| Formula | Space group | Functional | Remark | Result |
|---|---|---|---|---|
| GaY4N5 | Imm2 | PBEsol | - | unit-cell volume 328.2 Å³; number of atoms in the cell 20; volume per atom 16.41 Å³ |
| Ag3SbTe4 | C2/m | r2SCAN | - | unit-cell volume (Z = 2) 430.6 Å³ |
| Ca3Ti2O7 | I4/mmm | rigid-ion Morse (force field) | - | unit-cell volume (Z = 2) 288.3 Å³ |
| WCr10 | C2/m | r2SCAN | - | unit-cell volume (22 atoms) 259.5 Å³; volume per atom 11.80 Å³ |
| gamma-GaSe | R3m | PET-OMAD-S+D3(BJ) (machine-learned potential) | - | unit-cell volume (hexagonal axes, 12 atoms) 274.3 Å³ |
| SnH | P42/mmc | PBE | - | unit-cell volume 68.35 Å³; number of atoms in the cell 4; volume per atom 17.09 Å³ |
| Sr2RuSnO6 | P4/mmm | PBEsol | - | unit-cell volume 126.7 Å³; number of formula units Z 1; volume per atom 12.67 Å³ |
| Ga3Al5O12 | Cm | HSE06 | - | unit-cell volume (40 atoms) 394.0 Å³ |
| KAuH3 | I4/mmm | PET-MAD-S 1.6 (machine-learned potential) | - | unit-cell volume 274.0 Å³; number of formula units Z 4; volume per atom 13.70 Å³ |
| BaAg2S2 | P-3m1 | PBE+D3(BJ) | - | unit-cell volume 118.8 Å³; number of atoms in the cell 5 |
| ScFeO3 | P4mm | MACE-MPA-0 (machine-learned potential) | not the ground state | unit-cell volume (Z = 1) 64.24 Å³ |
| CaPbGa2O5 | Cm | r2SCAN | - | unit-cell volume 463.8 Å³; number of atoms in the cell 36 |
| MoSeTe | P-6m2 | optB88-vdW | - | unit-cell volume 141.9 Å³; number of atoms in the cell 6 |
| thortveitite-type Cr2P2O7 | - | r2SCAN+U | - | unit-cell volume (22 atoms) 258.3 Å³ |
| SnReS4 | P-6m2 | r2SCAN+rVV10 | - | unit-cell volume (Z = 1) 121.6 Å³ |
| SrO | P42/mnm | AM05 | - | unit-cell volume (Z = 4) 180.0 Å³; volume per atom 22.50 Å³ |